First-principles data

We ran DFT-LDA on cubic BiTl [Pm-3m, cubic] and found that its unit cell volume (Z = 1) is 57.88 Å³.

We ran r2SCAN meta-GGA on RuB [P-6m2] and found that its cell volume V is 20.16 Å³ and its number of formula units Z is 1.

When tetragonal CrZr5Sb2 [I4/mcm, tetragonal] is calculated with r2SCAN meta-GGA, the cell volume (Z = 4) is 692.8 Å³.

When demicheleite-(I) (BiSI) [Pnma] is calculated with optB86b-vdW, the cell volume (12 atoms) is 367.7 Å³.

When BiGaSnO5 [C2/c] is calculated with r2SCAN meta-GGA, the unit cell volume is 426.2 Å³ and the number of formula units Z is 4.

When rhombohedral PbCaTe2 [R-3m, rhombohedral] is calculated with r2SCAN meta-GGA, the unit cell volume (hexagonal axes) is 408.1 Å³ and the number of atoms in the cell is 12.

We ran rev-vdW-DF2 on InGa3B4Se8 [P3m1] and found that its cell volume is 329.4 Å³, its number of formula units Z is 1 and its volume per atom is 20.59 Å³.

We ran r2SCAN meta-GGA on Na2AmAtO6 [R-3] and found that its cell volume (hexagonal axes) is 419.4 Å³, its number of formula units Z is 3 and its volume per atom is 13.98 Å³.

When orthorhombic RuNbTa [Fmm2, orthorhombic] is calculated with MACE-MPA-0 (machine-learned potential), the unit cell volume (12 atoms) is 199.8 Å³ and the volume per atom is 16.65 Å³.

We ran MACE-MPA-0 (machine-learned potential) on orthorhombic MoTi [Cmmm, orthorhombic] and found that its volume of the unit cell is 63.94 Å³, its number of formula units Z is 2 and its volume per atom is 15.98 Å³.

We ran r2SCAN meta-GGA on tetragonal AgMgKTe2 [I-4m2, tetragonal] and found that its unit-cell volume (10 atoms) is 311.2 Å³.

When orthorhombic SnCu2Te3 [Imm2, orthorhombic] is calculated with DFT-LDA, the volume of the conventional unit cell is 331.5 Å³ and the number of atoms in the cell is 12.